[DFT-PBEsol] Nb4Co4Ga2BiSb (I-4): longitudinal sound speed in the polycrystalline material = 5.636 km s⁻¹, vt (polycrystal) = 3.086 km s⁻¹, elastic Debye temperature θD = 403.5 K
[DFT (LDA)] Y₄P₃Bi (Pm-3m): longitudinal sound speed in the polycrystalline material = 5.256 km s⁻¹, vt (polycrystal) = 3.090 km s⁻¹, elastic Debye temperature θD = 356.1 K
[MACE-MPA-0 (machine-learned potential)] MgCoIrSn (F-43m): longitudinal sound speed in the polycrystalline material = 4.502 km s⁻¹, vt (polycrystal) = 2.277 km s⁻¹, elastic Debye temperature θD = 305.6 K
[DFT (LDA)] MgO (Fm-3m): longitudinal sound speed in the polycrystalline material = 9.777 km s⁻¹, vt (polycrystal) = 6.065 km s⁻¹, elastic Debye temperature θD = 956.6 K [observed: longitudinal speed of sound = 9.709 km/s (rock salt, 293 K, Hill average of single-crystal constants, resonance), transverse speed of sound = 6.05 km/s (periclase, 298 K, isotropic aggregate (VRH)), Debye temperature = 940 K]
[SevenNet-0 (machine-learned potential)] Zr-Ru-Fe-Pb compound ZrRuFePb (F-43m): longitudinal sound speed in the polycrystalline material = 4.016 km s⁻¹, vt (polycrystal) = 1.239 km s⁻¹, elastic Debye temperature θD = 163.4 K
[PET-OMAD-S (machine-learned potential)] LiHfRhSn (F-43m): longitudinal sound speed in the polycrystalline material = 4.510 km s⁻¹, vt (polycrystal) = 2.414 km s⁻¹, elastic Debye temperature θD = 317.2 K
[DFT-PBEsol] Ba3CaAg4Sn4 (C2): longitudinal sound speed in the polycrystalline material = 3.367 km s⁻¹, vt (polycrystal) = 1.864 km s⁻¹, elastic Debye temperature θD = 204.9 K
[DFT-PBEsol] Ta-Ti-W compound Ta₂TiW₃ (Cmmm): longitudinal sound speed in the polycrystalline material = 4.564 km s⁻¹, vt (polycrystal) = 2.131 km s⁻¹, elastic Debye temperature θD = 282.2 K
[DFT-PBEsol] Ti-Mn-Mo compound TiMn₄Mo (F-43m): longitudinal sound speed in the polycrystalline material = 6.797 km s⁻¹, vt (polycrystal) = 3.222 km s⁻¹, elastic Debye temperature θD = 470.6 K
[PET-OMAD-S (machine-learned potential)] GaB₃N₄ (P-43m): longitudinal sound speed in the polycrystalline material = 11.52 km s⁻¹, vt (polycrystal) = 7.032 km s⁻¹, elastic Debye temperature θD = 1201 K
[PET-MAD-S 1.6 (machine-learned potential)] Sc-Ru-Pt compound Sc₂RuPt (Fm-3m): longitudinal sound speed in the polycrystalline material = 4.728 km s⁻¹, vt (polycrystal) = 2.406 km s⁻¹, elastic Debye temperature θD = 313.9 K
[DFT-PBEsol] Pd-Cu-Zn compound PdCuZn₄ (C2/m): longitudinal sound speed in the polycrystalline material = 4.506 km s⁻¹, vt (polycrystal) = 2.039 km s⁻¹, elastic Debye temperature θD = 289.0 K
[DFT-PBEsol] ordered ZnTe₀.₇₅Se₀.₂₅ (P-43m): longitudinal sound speed in the polycrystalline material = 3.909 km s⁻¹, vt (polycrystal) = 2.101 km s⁻¹, elastic Debye temperature θD = 234.3 K
[hybrid DFT (HSE06)] titanium niobium boride (TiNb₃B₄) (Cm): longitudinal sound speed in the polycrystalline material = 8.995 km s⁻¹, vt (polycrystal) = 5.596 km s⁻¹, elastic Debye temperature θD = 824.4 K
[GFN1-xTB (tight binding)] Ag (Fm-3m): longitudinal sound speed in the polycrystalline material = 3.891 km s⁻¹, vt (polycrystal) = 1.568 km s⁻¹, elastic Debye temperature θD = 198.4 K [observed: longitudinal speed of sound = 3.63 km/s (ultrasonic), transverse speed of sound = 1690 m/s (fcc), Debye temperature = 225 K (fcc)]
[DFT (r2SCAN)] Ca-Co compound Ca₈Co (Fm-3m): longitudinal sound speed in the polycrystalline material = 4.083 km s⁻¹, vt (polycrystal) = 2.206 km s⁻¹, elastic Debye temperature θD = 217.2 K
[DFT (r2SCAN)] Y-Au-Pd compound YAuPd₄ (F-43m): longitudinal sound speed in the polycrystalline material = 4.439 km s⁻¹, vt (polycrystal) = 2.228 km s⁻¹, elastic Debye temperature θD = 287.4 K
[DFT-PBEsol] MnCo4Cd2In (Pmmm): longitudinal sound speed in the polycrystalline material = 4.666 km s⁻¹, vt (polycrystal) = 2.298 km s⁻¹, elastic Debye temperature θD = 321.7 K
[DFT-PBEsol] CoNi3 (R-3m): longitudinal sound speed in the polycrystalline material = 6.439 km s⁻¹, vt (polycrystal) = 3.527 km s⁻¹, elastic Debye temperature θD = 536.6 K
[vdW-DF3-opt2] Ba2CdSeO6 (Fm-3m): longitudinal sound speed in the polycrystalline material = 5.521 km s⁻¹, vt (polycrystal) = 3.070 km s⁻¹, elastic Debye temperature θD = 423.7 K
[MACE-MPA-0 (machine-learned potential)] cesium sodium iridium oxide (Cs₂NaIrO₆) (Fm-3m): longitudinal sound speed in the polycrystalline material = 3.254 km s⁻¹, vt (polycrystal) = 1.432 km s⁻¹, elastic Debye temperature θD = 185.7 K
[DFT-PBEsol] TaB2 (Pmmn): longitudinal sound speed in the polycrystalline material = 6.546 km s⁻¹, vt (polycrystal) = 3.773 km s⁻¹, elastic Debye temperature θD = 573.3 K [observed: TaB2 (P6/mmm): Debye temperature = 545 K]
[DFT-PBEsol] Co-Pd-Ni compound Co₃Pd₄Ni (Pmm2): longitudinal sound speed in the polycrystalline material = 5.293 km s⁻¹, vt (polycrystal) = 2.519 km s⁻¹, elastic Debye temperature θD = 361.6 K
[DFT-PBEsol] barium iridium oxide (Ba₂IrO₄) (P2/m): longitudinal sound speed in the polycrystalline material = 4.387 km s⁻¹, vt (polycrystal) = 2.352 km s⁻¹, elastic Debye temperature θD = 294.5 K
[DFT-PBEsol] Hf₄Zr₂SeS (Amm2): longitudinal sound speed in the polycrystalline material = 4.420 km s⁻¹, vt (polycrystal) = 2.361 km s⁻¹, elastic Debye temperature θD = 294.0 K